DFT-r2SCAN run on Pd₅In₂Al (Pbam) finished: colour CIELAB (L*) = 80, colour CIELAB (a*) = 3, colour CIELAB (b*) = 7, colour CIELAB (C*) = 7
DFT-r2SCAN run on CaCuGa (C2/m) finished: colour CIELAB (L*) = 82, colour CIELAB (a*) = 1, colour CIELAB (b*) = 4, colour CIELAB (C*) = 4
DFT-r2SCAN run on HfPd₆Zn (P4/mmm) finished: colour CIELAB (L*) = 81, colour CIELAB (a*) = -2, colour CIELAB (b*) = 1, colour CIELAB (C*) = 3
DFT-r2SCAN run on Hf₇Co₂Sn₂ (Imm2) finished: colour CIELAB (L*) = 76, colour CIELAB (a*) = 1, colour CIELAB (b*) = 3, colour CIELAB (C*) = 3
DFT-r2SCAN run on RhZn₅ (P-62m) finished: colour CIELAB (L*) = 78, colour CIELAB (a*) = 6, colour CIELAB (b*) = 8, colour CIELAB (C*) = 10
DFT-r2SCAN run on CaPdAs (I4₁md) finished: colour CIELAB (L*) = 71, colour CIELAB (a*) = -3, colour CIELAB (b*) = 4, colour CIELAB (C*) = 5
DFT-r2SCAN run on D023 Pd₃Tl finished: colour CIELAB (L*) = 84, colour CIELAB (a*) = 1, colour CIELAB (b*) = 7, colour CIELAB (C*) = 7
DFT-r2SCAN run on ScAuZn (P-62m) finished: colour CIELAB (L*) = 82, colour CIELAB (a*) = 1, colour CIELAB (b*) = 8, colour CIELAB (C*) = 8
DFT-r2SCAN run on La₂Pd₄Pt₂Ge (I4/mmm) finished: colour CIELAB (L*) = 74, colour CIELAB (a*) = 3, colour CIELAB (b*) = 1, colour CIELAB (C*) = 3
DFT-r2SCAN run on HoNiGa₄ (Cmcm) finished: colour CIELAB (L*) = 82, colour CIELAB (a*) = 1, colour CIELAB (b*) = 0.00, colour CIELAB (C*) = 1
DFT-r2SCAN run on CoS2 (Pa-3) finished: colour CIELAB (L*) = 67
DFT-r2SCAN run on TiVWMo (F-43m) finished: colour CIELAB (L*) = 78, colour CIELAB (a*) = -1, colour CIELAB (b*) = 1, colour CIELAB (C*) = 1
DFT-r2SCAN run on Ca₂Ag₃ZnAl₄ (P-4m2) finished: colour CIELAB (L*) = 85, colour CIELAB (a*) = -6, colour CIELAB (b*) = 12, colour CIELAB (C*) = 13
DFT-r2SCAN run on WRh₂Pt (Ama2) finished: colour CIELAB (L*) = 83, colour CIELAB (a*) = 1, colour CIELAB (b*) = -3, colour CIELAB (C*) = 3
r2SCAN+rVV10 run on TaNi₂Te₂S (P2₁/m) finished: colour CIELAB (L*) = 70, colour CIELAB (a*) = 3, colour CIELAB (b*) = -1, colour CIELAB (C*) = 3
DFT-r2SCAN run on HfMoSb₄ (Cm) finished: colour CIELAB (L*) = 77, colour CIELAB (a*) = 1, colour CIELAB (b*) = 0.00, colour CIELAB (C*) = 1